SnPbSTe in Pm, 4:4 superlattice by r2SCAN (remark: doubtful: it includes the strain energy of another functional's geometry) => E_form -0.42 eV/atom
Tl2AgSbTe4 in I-42m by r2SCAN+rVV10 => volume 31.9 Å^3/atom